r²SCAN+U+rVV10 gives K3Mo2Cl9 (space group P63/m, #176) a total spin moment per formula unit of 0.00 μB.

r²SCAN+D4 gives Ce3Ga3Ge2O10S3 (space group P-62c, #190) a magnetic moment of 0.00 μB per formula unit.

r2SCAN gives Ti4NbCo5 (space group P4/mmm) (remark: doubtful) a total moment μ_tot of 4.70 μB per formula unit.

PBE gives SrMgGeSe4 (space group Ama2) a total magnetic moment of 0.00 μB/formula unit.

rev-vdW-DF2 gives VSn2PtSe8 (space group P-3m1, #164) (remark: another spin order may be lower) a net moment of 1.20 μB/formula unit.

r²SCAN+rVV10 predicts that olivine-type Mn2SiS4 (space group Pnma) has a net moment of 0.00 μB/formula unit.

r²SCAN+rVV10 predicts that RbPtPb3 (space group P63/mmc) has a net moment of 0.00 μB/formula unit.

revPBE gives Y2Fe14B (space group P42/mnm) a net magnetic moment of 31.34 μB/formula unit.

r2SCAN predicts that CdIn7Ga2ON9 (space group Pmc21, #26) has a M_tot per f.u. of 0.00 μB.

r²SCAN+U predicts that FeSc3O6 (space group C2, #5) has a net magnetic moment of 0.00 μB/formula unit.

PBEsol gives Fe3Co (space group Cmmm, #65) a total moment μ_tot of 8.88 μB per formula unit.

r2SCAN gives KNaEuTaO5 (space group P4/nmm, #129) a magnetic moment of 0.00 μB per formula unit.

r2SCAN gives CaSO4 (space group I-4, #82) a magnetic moment of 0.00 μB/formula unit.

r2SCAN gives K2VTe3O12 (space group R-3m) a total magnetic moment of 0.00 μB/formula unit.

rev-vdW-DF2 predicts that TiZrSeO5 (space group Pm, #6) has a magnetic moment of 0.11 μB/formula unit.

r²SCAN+rVV10 gives GdInBr6 (space group C2, #5) a total magnetic moment of 7.00 μB/formula unit.

r2SCAN predicts that SrPd2GaGe (space group I4mm, #107) has a total spin moment of 0.00 μB per formula unit.

HSE06 gives YInSb2O8 (space group P-31m, #162) a net magnetic moment of 0.00 μB per formula unit.

r2SCAN predicts that Sr4MnN4 (space group P-1, #2) has a total moment μ_tot of 0.00 μB per formula unit.

r2SCAN gives LaScF6 (space group R-3m, #166) a net moment of 0.00 μB/formula unit.

r2SCAN predicts that Na2MgF4 (space group P21/c, #14) has a M_tot per f.u. of 0.00 μB.

r2SCAN gives inverse trirutile V2WO6 a magnetic moment of 0.00 μB per formula unit.

PBE predicts that VSnS2Se2 (space group P3m1) (remark: another spin order may be lower) has a M_tot per f.u. of 1.06 μB.

r²SCAN+D3(BJ) gives Li2MgCuF6 (space group P4/mmm, #123) (remark: another spin order may be lower) a net moment of 1.0 μB/formula unit.